DFT results

* CoPd2Cu in R-3m: DFT-r2SCAN average Bader charge of Co 0.37 e, average Bader charge of Pd -0.27 e, average Bader charge of Cu 0.17 e
* Pb3Te2At2 in C2/m: r2SCAN+rVV10 average Bader charge of Pb 0.79 e, average Bader charge of Te -0.73 e, average Bader charge of At -0.45 e
* BaZnAs2O7 in P2_1/c: DFT-r2SCAN average Bader charge of Ba 1.69 e, average Bader charge of Zn 1.41 e, average Bader charge of As 2.82 e, average Bader charge of O -1.25 e
* La2Rh4PtSb3 in P-4m2: DFT-r2SCAN average Bader charge of La 1.58 e, average Bader charge of Rh -0.67 e, average Bader charge of Pt -0.82 e, average Bader charge of Sb 0.12 e
* Fe5Rh6Zn in Immm: DFT-r2SCAN average Bader charge of Fe 0.70 e, average Bader charge of Rh -0.65 e, average Bader charge of Zn 0.40 e
* Ca5Rh2Ag in I4/mcm: DFT-r2SCAN average Bader charge of Ca 1.23 e, average Bader charge of Rh -2.13 e, average Bader charge of Ag -1.88 e
* RbNaMgO2 in C2/c: DFT-r2SCAN average Bader charge of Rb 0.79 e, average Bader charge of Na 0.84 e, average Bader charge of Mg 1.70 e, average Bader charge of O -1.67 e
* TiNi4As2 in P4_2/mnm: DFT-r2SCAN average Bader charge of Ti 1.47 e, average Bader charge of Ni -0.05 e, average Bader charge of As -0.64 e
* LaPt6B2 in P6/mmm: DFT-r2SCAN average Bader charge of La 1.76 e, average Bader charge of Pt -0.46 e, average Bader charge of B 0.49 e
* Sc2IrCuGa4 in Amm2: DFT-r2SCAN average Bader charge of Sc 1.58 e, average Bader charge of Ir -1.75 e, average Bader charge of Cu -0.77 e, average Bader charge of Ga -0.16 e
* YIrIn2 in Cmcm: DFT-r2SCAN average Bader charge of Y 1.71 e, average Bader charge of Ir -1.78 e, average Bader charge of In 0.04 e
* Ca7Sb3N2 in I4/mmm: r2SCAN+rVV10 average Bader charge of Ca 1.39 e, average Bader charge of Sb -1.95 e, average Bader charge of N -1.95 e
* Al2SnOCl6 in P2_1/c: r2SCAN+rVV10 average Bader charge of Al 2.50 e, average Bader charge of Sn 1.35 e, average Bader charge of O -1.73 e, average Bader charge of Cl -0.77 e
* KRh2As2 in I4/mmm: DFT-r2SCAN average Bader charge of K 0.80 e, average Bader charge of Rh -0.21 e, average Bader charge of As -0.19 e
* C12H14Br2N2O4Zn in P-1: r2SCAN+rVV10 average Bader charge of N -0.78 e, average Bader charge of H 0.10 e, average Bader charge of Zn 1.15 e, average Bader charge of C 0.33 e, average Bader charge of O -0.93 e, average Bader charge of Br -0.62 e
* Rh2Te in Pnma: DFT-r2SCAN average Bader charge of Rh -0.18 e, average Bader charge of Te 0.37 e